LaYO3 (No. 156), under 1.5 GPa pressure; WC (remark: doubtful); orientationally averaged effective hole mass (harmonic average): 1.126 m_e
chalcopyrite ZnGeP2, [001] axis strained uniaxially by +1.5%; WC; orientationally averaged effective hole mass (harmonic average): 0.182 m_e; E_strained − E_unstrained: 1.264 meV per atom; uniaxial tensile stress (negative in compression): 1.404 GPa [expt.: unstrained ZnGeP2 (chalcopyrite, I-42d): hole mass = 0.5 m_e]
AlPSe4 (No. 82); SCAN (remark: doubtful); orientationally averaged effective hole mass (harmonic average): 0.829 m_e
ZnSe, +2% [001] uniaxial strain, lateral dimensions fixed; GGA-PBE; orientationally averaged effective hole mass (harmonic average): 0.200 m_e; E_strained − E_unstrained: 2.373 meV per atom; uniaxial tensile stress (negative in compression): 1.569 GPa [expt.: unstrained ZnSe (zincblende, F-43m): hole mass = 0.6 m_e]
Ge3Si3N8 (Pm), -1.5% biaxial strain in the (001) plane; r²SCAN (remark: doubtful); orientationally averaged effective hole mass (harmonic average): 8.353 m_e
GaAl6Sb7 (No. 119), +1% (001) biaxial strain, out-of-plane dimension fixed; GGA-PBE; orientationally averaged effective hole mass (harmonic average): 0.148 m_e
WMoS2Se2 (Pm), +1% biaxial strain in the (001) plane; GFN1-xTB (tight binding); orientationally averaged effective hole mass (harmonic average): 0.649 m_e; E_strained − E_unstrained: 2.175 meV per atom; average in-plane normal stress (+ tensile, − compressive): 1.872 GPa
Ti3SiO8 (No. 10), (001) plane strained biaxially by -3.6%; GFN1-xTB (tight binding); orientationally averaged effective hole mass (harmonic average): 0.946 m_e; E_strained − E_unstrained: 24.82 meV per atom; average in-plane normal stress (+ tensile, − compressive): -12.66 GPa
4H-SiC (P63mc), +1.6% biaxial strain in the (11-20) plane; TPSS; orientationally averaged effective hole mass (harmonic average): 0.669 m_e [expt.: unstrained SiC (4H, P63mc): hole mass = 1 m_e (300 K)]
TiSnP2N6 (No. 44); r²SCAN; orientationally averaged effective hole mass (harmonic average): 0.897 m_e; VRH shear modulus G: 44.81 GPa; Hill-averaged Young's modulus: 124.0 GPa; maximum zone-centre phonon frequency ω_max of the modelled cell: 1093 cm^-1; ν_VRH: 0.384; longitudinal sound speed in the polycrystalline material: 7.806 km s⁻¹
Al3PAs2 (No. 119), using the Al3PSb2 cell parameters; r²SCAN; orientationally averaged effective hole mass (harmonic average): 0.230 m_e
marcasite-type RuAs2 (Pnnm); GGA-PBEsol; orientationally averaged effective hole mass (harmonic average): 0.280 m_e; VRH shear modulus G: 114.8 GPa; Hill-averaged Young's modulus: 281.0 GPa; ν_VRH: 0.224; longitudinal sound speed in the polycrystalline material: 6.207 km s⁻¹
GeHf2N4 (No. 6); GGA-PBE (remark: doubtful); orientationally averaged effective hole mass (harmonic average): 2.275 m_e
antifluorite Rb2Se (Fm-3m); PW91 (remark: doubtful); orientationally averaged effective hole mass (harmonic average): 3.528 m_e
RbZnBr3 (No. 194); RPBE (remark: doubtful); orientationally averaged effective hole mass (harmonic average): 1.587 m_e
BaAgTeF (No. 129); WC; orientationally averaged effective hole mass (harmonic average): 0.448 m_e
ordered Hf0.75Zr0.25O2 (No. 115); GLLB-SC (remark: doubtful); orientationally averaged effective hole mass (harmonic average): 1.777 m_e
ZrSi3O8 (No. 5), under 9 GPa pressure; GGA-PBEsol (remark: doubtful); orientationally averaged effective hole mass (harmonic average): 1.512 m_e
ordered Ba0.25Sr0.75S (No. 221); GGA-PBEsol; orientationally averaged effective hole mass (harmonic average): 0.526 m_e; VRH shear modulus G: 31.66 GPa; Hill-averaged Young's modulus: 78.76 GPa; maximum zone-centre phonon frequency ω_max of the modelled cell: 229.4 cm^-1; mixing enthalpy with respect to Fm-3m BaS and Fm-3m SrS: 28.73 meV per atom; ν_VRH: 0.244
CsRbClI (No. 160); LDA; orientationally averaged effective hole mass (harmonic average): 1.341 m_e
In2AlN3 (No. 164), +2.4% [0001] uniaxial strain, lateral dimensions fixed; GLLB-SC; orientationally averaged effective hole mass (harmonic average): 0.741 m_e
NaLaSn2O6 (No. 123); GGA-PBEsol (remark: doubtful); orientationally averaged effective hole mass (harmonic average): 1.984 m_e
ordered Hg0.25Zn0.75S (No. 156); GGA-PBE; orientationally averaged effective hole mass (harmonic average): 0.415 m_e
layered perovskite KLaTiO4, (001) plane strained biaxially by -0.8%; r²SCAN; orientationally averaged effective hole mass (harmonic average): 4.418 m_e; E_strained − E_unstrained: 1.094 meV per atom; average in-plane normal stress (+ tensile, − compressive): -1.404 GPa